Calculated properties

Sr2InTaO6 in Fm-3m
functional: DFT-PBE
unit cell volume: 562.0 Å³
number of atoms in the cell: 40

Cd5ZnS6 in P3m1
functional: PET-OMat-S (machine-learned potential)
unit cell volume: 301.7 Å³
number of formula units Z: 1

HfSi4Ge5 in No. 119
functional: DFT-PBE
unit cell volume (20 atoms): 465.6 Å³

TiV2O7 in C2
functional: DFT-r2SCAN
unit cell volume (40 atoms): 742.8 Å³
volume per atom: 18.57 Å³

SrSc4Pd5 in No. 123
functional: DFT-r2SCAN
unit cell volume: 192.0 Å³
number of formula units Z: 1

Zr2Ga in No. 140
functional: BEEF-vdW
unit cell volume: 247.0 Å³
number of atoms in the cell: 12

Ba2MgCdAs4 in No. 119
functional: PET-MAD-S 1.6 (machine-learned potential)
unit cell volume: 432.4 Å³
number of formula units Z: 2
volume per atom: 27.03 Å³

rubidium niobate in No. 160
functional: DFT-r2SCAN
unit cell volume (hexagonal axes, Z = 3): 205.8 Å³